[r2SCAN] Co2NiZr (space group P4/mmm): d_NN(Co–Co) = 2.60 Å, distance between the nearest zirconium and nickel atoms = 2.60 Å
[r2SCAN] AgInGa4 (space group C2/m): d_NN(Ga–Ga) = 2.65 Å, distance between the nearest silver and gallium atoms = 2.72 Å, distance between the nearest indium and gallium atoms = 2.98 Å
[r2SCAN] pyrite-type AuSb2: distance between the nearest gold and antimony atoms = 2.79 Å
[r2SCAN] Li8N2Se (space group I41md): distance between the nearest lithium and nitrogen atoms = 1.92 Å, distance between the nearest lithium and selenium atoms = 2.62 Å
[r²SCAN+U] Li4NiOsO6 (space group C2): distance between the nearest osmium and oxygen atoms = 1.90 Å, distance between the nearest nickel and oxygen atoms = 2.04 Å, distance between the nearest lithium and oxygen atoms = 2.05 Å
[r²SCAN+rVV10] C10H16Cl4N6Pd (space group P-1): distance between the nearest nitrogen and hydrogen atoms = 1.01 Å, distance between the nearest carbon and hydrogen atoms = 1.08 Å, distance between the nearest carbon and nitrogen atoms = 1.34 Å, distance between the nearest hydrogen and chlorine atoms = 2.30 Å, distance between the nearest palladium and chlorine atoms = 2.31 Å
[r2SCAN] Zr3PdSb7 (space group Pnma): distance between the nearest palladium and antimony atoms = 2.69 Å, distance between the nearest zirconium and antimony atoms = 2.98 Å
[r2SCAN] AgIr2La5 (space group I4/mcm): distance between the nearest lanthanum and iridium atoms = 2.95 Å, distance between the nearest lanthanum and silver atoms = 3.47 Å
[r2SCAN] NiRh2Ru (space group I4/mmm): distance between the nearest nickel and ruthenium atoms = 2.62 Å, d_NN(Rh–Rh) = 2.62 Å
[r2SCAN] MoNi4Pt3 (space group Immm): distance between the nearest nickel and platinum atoms = 2.54 Å, d_NN(Ni–Ni) = 2.56 Å, distance between the nearest molybdenum and platinum atoms = 2.66 Å
[r²SCAN+U] α-NaMnO2 (space group C2/m): distance between the nearest manganese and oxygen atoms = 1.93 Å, distance between the nearest sodium and oxygen atoms = 2.34 Å
[r2SCAN] B2FeNi (space group Amm2): d_NN(B–B) = 1.81 Å, distance between the nearest iron and boron atoms = 2.11 Å, distance between the nearest nickel and boron atoms = 2.11 Å
[r2SCAN] O8PmRbSe2 (space group P-3): distance between the nearest selenium and oxygen atoms = 1.61 Å, distance between the nearest promethium and oxygen atoms = 2.33 Å, distance between the nearest rubidium and oxygen atoms = 3.23 Å
[r2SCAN] Na3S6TiU2 (space group C2/m): distance between the nearest titanium and sulfur atoms = 2.61 Å, distance between the nearest uranium and sulfur atoms = 2.75 Å, distance between the nearest sodium and sulfur atoms = 2.85 Å
[r2SCAN] Ir2TaSi (space group Cmcm): distance between the nearest iridium and silicon atoms = 2.37 Å, distance between the nearest tantalum and silicon atoms = 2.64 Å
[r2SCAN] CoNb2Ti2 (space group I4/mmm): distance between the nearest titanium and cobalt atoms = 2.66 Å, d_NN(Nb–Nb) = 2.77 Å
[r2SCAN] Y2RuRhZn (space group Imm2): distance between the nearest ruthenium and zinc atoms = 2.58 Å, distance between the nearest rhodium and zinc atoms = 2.62 Å, distance between the nearest yttrium and rhodium atoms = 2.87 Å
[r2SCAN] B2Na5O13P3 (space group P21): distance between the nearest boron and oxygen atoms = 1.42 Å, distance between the nearest phosphorus and oxygen atoms = 1.50 Å, distance between the nearest sodium and oxygen atoms = 2.20 Å
[r2SCAN] Hf2FeAl3 (space group R-3m): distance between the nearest iron and aluminum atoms = 2.58 Å, distance between the nearest hafnium and aluminum atoms = 3.00 Å
[r2SCAN] Cu5SnU (space group P63/mmc): d_NN(Cu–Cu) = 2.48 Å, distance between the nearest copper and tin atoms = 2.64 Å, distance between the nearest uranium and copper atoms = 2.86 Å
[r2SCAN] AlAm3O5 (space group I4/mcm): distance between the nearest aluminum and oxygen atoms = 1.76 Å, distance between the nearest americium and oxygen atoms = 2.38 Å
[r2SCAN] IrNiTi2 (space group Fmmm): distance between the nearest titanium and nickel atoms = 2.46 Å, distance between the nearest titanium and iridium atoms = 2.62 Å
[r²SCAN+U] Sr2MnHfO6 (space group C2/m): distance between the nearest manganese and oxygen atoms = 1.90 Å, distance between the nearest hafnium and oxygen atoms = 2.06 Å, distance between the nearest strontium and oxygen atoms = 2.60 Å
[r2SCAN] Ba2CuZn (space group Amm2): distance between the nearest copper and zinc atoms = 2.56 Å, distance between the nearest barium and copper atoms = 3.29 Å, distance between the nearest barium and zinc atoms = 3.37 Å
[r2SCAN] Mo3Ti2V (space group Cmmm): distance between the nearest vanadium and molybdenum atoms = 2.60 Å, distance between the nearest titanium and molybdenum atoms = 2.68 Å
[r²SCAN+rVV10] Pb2SnSe3 (space group Immm): distance between the nearest tin and selenium atoms = 3.00 Å, distance between the nearest lead and selenium atoms = 3.05 Å
[r2SCAN] HoLi4S8Tm3 (space group R-3m): distance between the nearest thulium and sulfur atoms = 2.69 Å, distance between the nearest lithium and sulfur atoms = 2.70 Å, distance between the nearest holmium and sulfur atoms = 2.71 Å
[r2SCAN] Au8Cu2Sn (space group C2/m): distance between the nearest copper and gold atoms = 2.68 Å, distance between the nearest gold and tin atoms = 2.81 Å
[r²SCAN+U] Co6O25Sr12Zn2 (space group C2/m): distance between the nearest cobalt and oxygen atoms = 1.85 Å, distance between the nearest zinc and oxygen atoms = 1.94 Å, distance between the nearest strontium and oxygen atoms = 2.43 Å
[r2SCAN] GaZn3Zr3 (space group Imm2): distance between the nearest zinc and gallium atoms = 2.46 Å, d_NN(Zn–Zn) = 2.47 Å, distance between the nearest zirconium and zinc atoms = 2.87 Å, distance between the nearest zirconium and gallium atoms = 2.93 Å
[r²SCAN+rVV10] As6Ba3CeTh2 (space group C2/m): distance between the nearest cerium and arsenic atoms = 2.97 Å, distance between the nearest thorium and arsenic atoms = 3.00 Å, distance between the nearest barium and arsenic atoms = 3.32 Å
[r2SCAN] Sc3MgFe8 (space group R3m): d_NN(Fe–Fe) = 2.47 Å, distance between the nearest scandium and iron atoms = 2.91 Å, distance between the nearest magnesium and iron atoms = 2.92 Å